Simulation summary

Task: estimate the r²SCAN result for Ti2P [Pnma, No. 62].
Answer: density of states at the Fermi level 0.80 per eV per atom

Task: estimate the r²SCAN result for Ba2ZnGa4Al3 [P-4m2, No. 115].
Answer: density of states at the Fermi level 0.33 per eV per atom

Q: What does r2SCAN+rVV10 give for Rb2Cu2MnTe4 [C2/m, No. 12]?
A: The density of states at the Fermi level is 0.32 per eV per atom.

Q: What does r²SCAN give for CaRh2Sn2 [I4/mmm, No. 139]?
A: The density of states at the Fermi level is 0.34 per eV per atom.